CuInS2 (copper indium sulfide) (Pmn2_1); PBEsol; conventional cell volume: 166.7 Å³; number of formula units Z: 2